amorphous Si58Al30Zr12 oxide
functional: r2SCAN+rVV10
remark: a learned potential made the glass
vibrational entropy at 300 K: 1.78 k_B per atom
E_ZPE: 96.3 meV atom⁻¹

amorphous Zn78W15In7 oxide
functional: r2SCAN+rVV10
remark: a learned potential made the glass
vibrational entropy at 300 K: 2.79 k_B per atom
E_ZPE: 61.8 meV atom⁻¹

Ce2RuAl [No. 185]
functional: r²SCAN
E_above_hull: 0.0 meV atom⁻¹
E_coh per atom: 4.99 eV per atom
density of states at the Fermi level: 1.06 per eV per atom
bare linear specific-heat coefficient γb: 9.96 mJ/(mol K²)
density: 7.80 g/cm3

La2BeSb4 [P-4m2]
functional: r2SCAN+rVV10
E_above_hull: 0.0 meV atom⁻¹
E_coh per atom: 4.26 eV per atom
density of states at the Fermi level: 0.33 per eV per atom
bare linear specific-heat coefficient γb: 5.46 mJ/(mol K²)
density: 6.75 g/cm3
E_form (SOC): -0.907 eV per atom

Mg8In2Ga [No. 71]
functional: r²SCAN
E_above_hull: 31 meV atom⁻¹
E_coh per atom: 2.03 eV per atom
density of states at the Fermi level: 0.31 per eV per atom
bare linear specific-heat coefficient γb: 7.9 mJ/(mol K²)
density: 3.38 g/cm3

melt-quenched amorphous (SiO2)0.565(MgO)0.305(Y2O3)0.13
functional: r2SCAN+rVV10
remark: a learned potential made the glass
vibrational entropy at 300 K: 1.91 k_B per atom
E_ZPE: 87.8 meV atom⁻¹

InO [I4/mmm]
functional: r2SCAN, harmonic
r2SCAN first phonon gap ω_top/ω_bottom (no gap = 1): 1.14
zero-point energy (r2SCAN): 52.2 meV atom⁻¹
r2SCAN phonon entropy Sph(298 K): 50.0 J/(mol K)

Pd2PtB [No. 44]
functional: r²SCAN
E_above_hull: 20 meV atom⁻¹
E_coh per atom: 5.26 eV per atom
density of states at the Fermi level: 0.35 per eV per atom
bare linear specific-heat coefficient γb: 3.28 mJ/(mol K²)
density: 13.09 g/cm3
E_form (SOC): -0.232 eV per atom

Au7Zn [No. 225]
functional: r²SCAN
E_above_hull: 20 meV atom⁻¹
E_coh per atom: 3.23 eV per atom
density of states at the Fermi level: 0.30 per eV per atom
bare linear specific-heat coefficient γb: 5.76 mJ/(mol K²)
density: 17.47 g/cm3
E_form (SOC): -0.059 eV per atom

lead metaniobate (PbNb2O6) [No. 60]
functional: PBEsol, harmonic, at constant volume
PBEsol harmonic phonon heat capacity CV at 298 K: 176.4 J/(mol K)

In5P4As [No. 119]
functional: r²SCAN
lowest zone-center optical phonon frequency (negative if imaginary): 50.24 cm^-1
mean linear expansion coefficient α at 300 K: 4.272 ×10⁻⁶ K⁻¹
average Grüneisen parameter at 300 K: 0.589
heat capacity at 300 K under constant pressure: 228.7 J/(mol K)
S_298.15: 336.9 J/(mol K)

Ag5Au2Ga2 [No. 12]
functional: r²SCAN
E_above_hull: 76 meV atom⁻¹
E_coh per atom: 3.01 eV per atom
density of states at the Fermi level: 0.29 per eV per atom
bare linear specific-heat coefficient γb: 6.03 mJ/(mol K²)
density: 11.11 g/cm3
E_form (SOC): -0.028 eV per atom

TiMoGe [No. 59]
functional: r²SCAN
E_above_hull: 50 meV atom⁻¹
E_coh per atom: 5.19 eV per atom
density of states at the Fermi level: 0.57 per eV per atom
bare linear specific-heat coefficient γb: 4.05 mJ/(mol K²)
density: 7.55 g/cm3

VFeCoGe [No. 216]
functional: r²SCAN
E_above_hull: 112 meV atom⁻¹
E_coh per atom: 4.67 eV per atom
density of states at the Fermi level: 0.30 per eV per atom
bare linear specific-heat coefficient γb: 2.80 mJ/(mol K²)
density: 8.49 g/cm3

YPd2Si2 [No. 139]
functional: GGA-PBEsol
lowest zone-center optical phonon frequency (negative if imaginary): 109.9 cm^-1
mean linear expansion coefficient α at 300 K: 10.55 ×10⁻⁶ K⁻¹
average Grüneisen parameter at 300 K: 1.960
heat capacity at 300 K under constant pressure: 117.40 J/(mol K)
S_298.15: 153.00 J/(mol K)

Ru3Ir5 [I-4m2]
functional: r²SCAN
E_above_hull: 11 meV atom⁻¹
E_coh per atom: 6.85 eV per atom
density of states at the Fermi level: 0.88 per eV per atom
bare linear specific-heat coefficient γb: 16.56 mJ/(mol K²)
density: 18.83 g/cm3
E_form (SOC): -0.042 eV per atom

SrRuO3 [I4/mcm], +1% uniaxial strain along [001]
functional: PBEsol+DMFT
Sommerfeld coefficient: 39.815 mJ/(mol K²)
lab value: unstrained SrRuO3 (Pnma): Sommerfeld coefficient = 33 mJ/(mol K²)

Ce3PdPt2Sn3 [P-62m]
functional: r²SCAN
E_above_hull: 0.0 meV atom⁻¹
E_coh per atom: 5.19 eV per atom
density of states at the Fermi level: 0.45 per eV per atom
bare linear specific-heat coefficient γb: 9.54 mJ/(mol K²)
density: 10.1 g/cm3
E_form (SOC): -1.040 eV per atom

ZrTa2Ga [No. 63]
functional: r²SCAN
E_above_hull: 45 meV atom⁻¹
E_coh per atom: 6.43 eV per atom
density of states at the Fermi level: 0.85 per eV per atom
bare linear specific-heat coefficient γb: 7.96 mJ/(mol K²)
density: 11.57 g/cm3
E_form (SOC): -0.322 eV per atom

gallium arsenate (GaAsO4) [No. 20]
functional: r²SCAN
constant-volume heat capacity at 50 K: 22.2 J/(mol K)
constant-volume heat capacity at 100 K: 48.6 J/(mol K)
constant-volume heat capacity at 200 K: 84.0 J/(mol K)
constant-volume heat capacity at 298 K: 105.6 J/(mol K)
constant-volume heat capacity at 600 K: 133.8 J/(mol K)
constant-volume heat capacity at 1000 K: 143.4 J/(mol K)
lab value: GaAsO4 (P3121): heat capacity = 118.26 J/(mol K) (298 K)

BaSr2Al4 [No. 71]
functional: r²SCAN
E_above_hull: 64 meV atom⁻¹
E_coh per atom: 3.08 eV per atom
density of states at the Fermi level: 0.72 per eV per atom
bare linear specific-heat coefficient γb: 11.90 mJ/(mol K²)
density: 3.02 g/cm3

BaMgCu [No. 189]
functional: r²SCAN
E_above_hull: 96 meV atom⁻¹
E_coh per atom: 2.54 eV per atom
density of states at the Fermi level: 0.74 per eV per atom
bare linear specific-heat coefficient γb: 5.22 mJ/(mol K²)
density: 4.35 g/cm3

gadolinium vanadate (GdVO4) [No. 125]
functional: r²SCAN
vibrational contribution to the entropy at 50 K: 7.2 J/(mol K)
vibrational contribution to the entropy at 100 K: 28.8 J/(mol K)
vibrational contribution to the entropy at 200 K: 76.2 J/(mol K)
vibrational contribution to the entropy at 298 K: 116.4 J/(mol K)
vibrational contribution to the entropy at 600 K: 204.6 J/(mol K)
vibrational contribution to the entropy at 1000 K: 277.2 J/(mol K)

Ni14IrSn [No. 38]
functional: r²SCAN
E_above_hull: 81 meV atom⁻¹
E_coh per atom: 4.68 eV per atom
density of states at the Fermi level: 1.11 per eV per atom
bare linear specific-heat coefficient γb: 41.8 mJ/(mol K²)
density: 10.27 g/cm3
E_form (SOC): 0.044 eV per atom